DFT results

Ag3AuSn4Sb4 (No. 7)
functional: DFT (PBEsol)
average distance between Au and its 6 nearest neighbours: 2.864 Å
average distance between Ag and its 6 nearest neighbours: 2.894 Å